Simulation summary

[DFT-PBEsol] MoTlO4 [Cmmm]: cell volume (Z = 2) = 155.4 Å³, volume per atom = 12.95 Å³